{"compound": "Cu4Pt3", "space_group": "Imm2, No. 44", "method": "r2SCAN", "formation energy from the elements [eV per atom]": -0.1}
{"compound": "Zn3AuCa2Ge4", "space_group": "P-4m2, No. 115", "method": "r2SCAN", "formation energy from the elements [eV per atom]": -0.4}
{"compound": "AlNi3La3", "space_group": "Cmcm, No. 63", "method": "r2SCAN", "formation energy from the elements [eV per atom]": -0.4}
{"compound": "TiPdZnAl", "space_group": "F-43m", "method": "r2SCAN", "formation energy from the elements [eV per atom]": -0.5}